{"compound": "Cr2CoRu", "space_group": "No. 71", "method": "r²SCAN", "NN Co–Ru separation [Å]": 2.54, "minimum Cr–Cr interatomic distance [Å]": 2.54}